CdGa4As4Se in R3m by MACE-MPA-0 (machine-learned potential) → unit cell volume (hexagonal axes) 744.6 Å³, number of atoms in the cell 30
KAuI3 in P21/c by r2SCAN+rVV10 → unit cell volume 755.2 Å³, number of formula units Z 4
RbAlBiH in P3m1 by MACE-MPA-0 (machine-learned potential) → unit cell volume (Z = 1) 115.2 Å³
Rb2ZnAsH in P21/m by PET-OMat-S (machine-learned potential) → unit cell volume (Z = 2) 296.4 Å³, volume per atom 29.64 Å³